At the r²SCAN level, NaZrMnH₆ [P6₃mc] shows a total magnetic moment per formula unit of 0.00 μ_B.
According to PBEsol, HfCo₃Al₂ [P6/mmm] (remark: another spin order may be lower) has a total magnetic moment per formula unit of 0.52 μ_B.
At the PBEsol level, BaSrPt₂ [Pmma] shows a total magnetic moment per formula unit of 0.00 μ_B.
According to r²SCAN+rVV10, LiZn₂InTe₄ [I4̄2m] has a total magnetic moment per formula unit of 0.00 μ_B.
According to r²SCAN, URhSn5 [P4/mmm] (remark: another spin order may be lower) has a total magnetic moment per formula unit of 2.76 μ_B.
At the LDA level, CoNiCu₁₀ [C2/m] (remark: another spin order may be lower) shows a total magnetic moment per formula unit of 1.19 μ_B.
According to r²SCAN, YbCr4Al8 [I4/mmm] has a total magnetic moment per formula unit of 0.00 μ_B.
According to r²SCAN+rVV10, MgAl₂Se₄ [R3̄m] has a total magnetic moment per formula unit of 0.00 μ_B.
At the r²SCAN+rVV10 level, NaMg₂PCl₂ [R3̄m] shows a total magnetic moment per formula unit of 0.00 μ_B.
According to r²SCAN, La₅Pb₃P [P6₃/mcm] has a total magnetic moment per formula unit of 0.00 μ_B.
At the r²SCAN level, ilmenite-type CuVO3 [R-3] shows a total magnetic moment per formula unit of 0.00 μ_B.
At the r²SCAN level, Li₅NiF₈ [C2/m] (remark: another spin order may be lower) shows a total magnetic moment per formula unit of 3.00 μ_B.
At the LDA level, Mn3Al2Sn [P-3m1] (remark: another spin order may be lower) shows a total magnetic moment per formula unit of 4.23 μ_B.
At the r²SCAN level, Mg₂Hg₂Zn [P4/m] shows a total magnetic moment per formula unit of 0.00 μ_B.
According to PBEsol+SOC, Gd2S2Te [I4/mmm] (remark: another spin order may be lower) has a total magnetic moment per formula unit of 13.91 μ_B.
According to HISS, Na₂CoS₂ [Ibam] (remark: doubtful: it relaxed to a cell whose proportions differ from the given one's by over 8%; other calculations of this phase find no net moment) has a total magnetic moment per formula unit of 3.0 μ_B.
According to LAK, Zr₂Fe₃Ge [P6₃/mmc] has a total magnetic moment per formula unit of 4.73 μ_B.
According to r²SCAN, CsKCoH₃ [Pnnm] (remark: the magnetic order is undecided) has a total magnetic moment per formula unit of 1.16 μ_B.
According to r²SCAN, strontium hydroxyfluoride [Pmn2₁] has a total magnetic moment per formula unit of 0.00 μ_B.
At the PBEsol level, L10 iron platinum shows a total magnetic moment per formula unit of 3.21 μ_B.
At the BLYP level, Sc₃VO₆ [R3] (remark: another spin order may be lower) shows a total magnetic moment per formula unit of 2.0 μ_B.
At the HSE06 level, LuHfTaO6 [P-1] shows a total magnetic moment per formula unit of 0.00 μ_B.
At the r²SCAN+U level, Na2CrO4 [Fd-3m] shows a total magnetic moment per formula unit of 0.00 μ_B.
According to r²SCAN+rVV10, VMo₂O₆ [P4₂/mnm] has a total magnetic moment per formula unit of 0.00 μ_B.
According to r²SCAN+U, AlCrO4 [Cmcm] has a total magnetic moment per formula unit of 0.00 μ_B.
At the PBEsol level, Zr₂Co₆B [Fm3̄m] shows a total magnetic moment per formula unit of 2.34 μ_B.
According to r²SCAN, ZnGa₃ [Pm3̄m] has a total magnetic moment per formula unit of 0.00 μ_B.
According to r²SCAN, LiNpF6 [Fm-3m] (remark: the magnetic order is undecided) has a total magnetic moment per formula unit of 2.0 μ_B.
At the r²SCAN level, six-layer hexagonal barium ruthenate shows a total magnetic moment per formula unit of 2.0 μ_B.
At the PBEsol level, YBaCuFeO₅ [P4mm] (remark: other calculations of this phase find no net moment) shows a total magnetic moment per formula unit of 4.47 μ_B.
At the r²SCAN level, ReFeAl₂ [P4/nmm] shows a total magnetic moment per formula unit of 0.00 μ_B.
At the HSE06 level, BeAg₂VSe₄ [I4̄] (remark: another spin order may be lower) shows a total magnetic moment per formula unit of 1.00 μ_B.